First-principles data

We ran r²SCAN+U on CuFeO2 (I-4m2) and found that its theoretical density is 4.44 g/cm³ and its decomposition energy (negative if stable) is 122 meV atom⁻¹. Experiment gives CuFeO2 (delafossite, R-3m) a density of 5.41 g/cm³. We ran r²SCAN+U on Li4NiSb2O8 (P2_1/c, No. 14) and found that its theoretical density is 3.98 g/cm³ and its decomposition energy (negative if stable) is 181 meV atom⁻¹. We ran r²SCAN on CaAgSe2 (P1, No. 1) and found that its theoretical density is 5.24 g/cm³, its decomposition energy (negative if stable) is 35 meV atom⁻¹ and its cohesion energy is 3.68 eV per atom. When chalcopyrite ZnGeAs2 (I-42d) is calculated with r²SCAN, the theoretical density is 5.30 g/cm³, the decomposition energy (negative if stable) is -61 meV atom⁻¹ and the cohesion energy is 3.00 eV per atom. When ZnGeAs2 (I-42d) is measured, the density is 5.26 g/cm³ (298 K, pycnometry).